Computed values

1. Al<sub>3</sub>BaGaO<sub>8</sub>Sr (P3, #143): r²SCAN (remark: doubtful: the cell and its end members may not have kept one structure) energy of mixing from BaSrAl4O8 and BaSrGa4O8 in the P-31m structure 1.107 meV/atom